* NaLaSiSe4 (Ama2): r²SCAN magnetic moment 0.00 μB/formula unit
* Rb3Au3As2 (R-3m): GGA-PBE magnetic moment 0.00 μB/formula unit